DFT results

Crystal	Symmetry	Case	Method	Result
monoclinic Tl2Hg3S4	C2/c	-	r2SCAN+rVV10	C44 19.6 GPa; C55 11.0 GPa; C66 20.7 GPa; C15 0.9 GPa; C25 -0.4 GPa; C35 -3.5 GPa
tetragonal La5Mn3N8	P4/mmm	-	r2SCAN meta-GGA	bulk elastic modulus 116 GPa
monoclinic K2PbHgO4	P2/m	-	r2SCAN meta-GGA	r²SCAN bandgap excluding SOC 0.51 eV
rhombohedral RbLi2YCl6	R-3	at p = 6 GPa	r2SCAN meta-GGA	static k value 6.7